{"compound": "AlCu₂O₄Sc", "space_group": "R3̄m", "system": "1/1 superlattice", "method": "DSH", "extinction coefficient at 589 nm": 0.000}